First-principles data

Calculations on holes in CdC10N2H8I2 [Cmmm] with r2SCAN with spin–orbit coupling yield a Seebeck coefficient α for a doping density of 1e+18/cm³ at 600 K of 651 μV K⁻¹, a Seebeck coefficient α for a doping density of 1e+19/cm³ at 600 K of 452 μV K⁻¹, a Seebeck coefficient α for a doping density of 1e+20/cm³ at 600 K of 252 μV K⁻¹ and a Seebeck coefficient α for a doping density of 1e+21/cm³ at 600 K of 38 μV K⁻¹.